r²SCAN gives a self-trapped hole in RbLaW2O8 (C2/m) a trapping energy of 0.74 eV, a level above valence band of 1.94 eV and a distortion energy of 1.20 eV. r²SCAN gives a self-trapped hole in CaO2 (C2/c) a trapping energy of 0.79 eV, a level above valence band of 2.12 eV, a distortion energy of 1.33 eV and a hopping barrier of 0.35 eV. r²SCAN predicts that a self-trapped hole polaron in marcasite-type RuTe$_2$ (Pnnm, #58) (remark: no self-trapped carrier was found) has a trapping energy of 0.00 eV. r2SCAN+rVV10 predicts that a self-trapped hole in Sb8Se3S9 (P-1) (remark: no self-trapped carrier was found) has a trapping energy of 0.00 eV. r²SCAN gives a self-trapped hole in Sr4Ta2O9 (P63/m) a trapping energy of 0.87 eV, a level above valence band of 2.46 eV and a distortion energy of 1.59 eV. r²SCAN gives a small electron polaron in WSrBa$_2$O$_6$ (C2/m, #12) a trapping energy of 0.21 eV, a level below conduction band of 1.14 eV and a distortion energy of 0.93 eV. r²SCAN predicts that a self-trapped hole polaron in Sr$_2$TeF$_2$ (I4/mmm, #139) has a trapping energy of 0.11 eV, a level above valence band of 0.92 eV and a distortion energy of 0.81 eV. r2SCAN+rVV10 gives a self-trapped hole polaron in Te$_3$SeO$_8$ (P-1, #2) a trapping energy of 0.55 eV, a level above valence band of 1.45 eV, a distortion energy of 0.90 eV and a hopping barrier of 0.55 eV. r²SCAN gives a self-trapped electron in SrGa2Si2O8 (P21/c) a trapping energy of 0.01 eV, a level below conduction band of 2.22 eV and a distortion energy of 2.21 eV. r²SCAN gives a self-trapped hole polaron in CuCaAs (P6$_3$/mmc, #194) (remark: no self-trapped carrier was found) a trapping energy of 0.00 eV. r²SCAN predicts that a self-trapped hole in CaAs2O6 (P-31m) has a trapping energy of 0.88 eV, a level above valence band of 2.16 eV, a distortion energy of 1.28 eV and a hopping barrier of 0.24 eV. r²SCAN predicts that a small electron polaron in SnBa$_2$ (Pnma, #62) (remark: no self-trapped carrier was found) has a trapping energy of 0.00 eV. r2SCAN+rVV10 gives a small electron polaron in ordered AgIn$_{0.5}$Ga$_{0.5}$Se$_2$ (I-4, #82) (remark: no self-trapped carrier was found) a trapping energy of 0.00 eV. r²SCAN gives a self-trapped hole polaron in Pb$_2$SO$_4$F$_2$ (C2/c, #15) a trapping energy of 0.35 eV, a level above valence band of 1.85 eV and a distortion energy of 1.50 eV. r2SCAN+rVV10 predicts that a small electron polaron in Bi$_4$P$_6$Se$_{18}$ (P-1, #2) has a trapping energy of 0.04 eV, a level below conduction band of 0.46 eV and a distortion energy of 0.42 eV. r2SCAN+rVV10 gives a self-trapped hole polaron in In$_2$Mg$_2$Se$_5$ (P-3m1, #164) a trapping energy of 0.12 eV, a level above valence band of 0.64 eV and a distortion energy of 0.52 eV. r²SCAN gives a self-trapped hole polaron in AuBaSF (Cmme, #67) (remark: no self-trapped carrier was found) a trapping energy of 0.00 eV. r²SCAN gives a small electron polaron in HfCu$_2$Se$_3$ (C2/m, #12) (remark: no self-trapped carrier was found) a trapping energy of 0.00 eV. r²SCAN gives a small electron polaron in La$_5$O$_2$NS$_4$ (C2/m, #12) (remark: no self-trapped carrier was found) a trapping energy of 0.00 eV. r²SCAN predicts that a self-trapped electron in hexagonal Li3P (P63/mmc) (remark: no self-trapped carrier was found) has a trapping energy of 0.00 eV.